Computed values

Ba3Mg2In4 in C2/m; DFT (r2SCAN); compression modulus 29 GPa
CaMg2TcN4 in Pmn21; DFT (r2SCAN); m_e* along b 2.2 m_e; electron effective mass along [001] 2.8 m_e; effective mass of electrons along the crystallographic a axis 10 m_e